## Ti5S4 (space group I4/m)
DFT-r2SCAN results
unit cell volume: 296.1 Å³
number of formula units Z: 2

## EuTlS$_2$ (space group R$\bar{3}$m, no. 166)
r2SCAN+rVV10 results
unit cell volume (hexagonal axes): 318.4 Å³
number of formula units Z: 3

## HoOsBeB (space group P212121)
DFT-PBE results
unit cell volume (Z = 4): 212.0 Å³

## La(OH)$_3$·H$_2$O (space group P2$_1$, no. 4)
r2SCAN+D4 results
unit cell volume (Z = 2): 178.6 Å³

## Pt3PbSb2 (space group Cmcm)
MACE-MPA-0 (machine-learned potential) results
unit cell volume (24 atoms): 526.3 Å³

## Sn$_8$CdAu (space group C222, no. 21)
DFT-PBEsol results
unit cell volume (Z = 2): 513.9 Å³

## Pb$_3$HgSTe$_3$ (space group Pmm2, no. 25)
PET-OMat-S (machine-learned potential) results
unit cell volume: 269.0 Å³
number of atoms in the cell: 8

## cesium hexafluorocobaltate(IV) (space group Fm$\bar{3}$m, no. 225)
PET-OMat-S (machine-learned potential) results
unit cell volume (36 atoms): 750.2 Å³

## Zn$_2$SnCdTe$_4$ (space group I$\bar{4}$, no. 82)
PET-OMAD-S (machine-learned potential) results
unit cell volume (Z = 2): 531.5 Å³

## La$_5$Si$_2$Te$_2$ (space group Cmce, no. 64)
r2SCAN+rVV10 results
unit cell volume (36 atoms): 1076 Å³

## InGeSbTe$_4$ (space group I$\bar{4}$m2, no. 119)
DFT-PBEsol results
unit cell volume (14 atoms): 421.1 Å³

## Hf$_2$SiN (space group P6$_3$/mmc, no. 194)
DFT-HSE06 results
unit cell volume: 118.0 Å³
number of formula units Z: 2
volume per atom: 14.75 Å³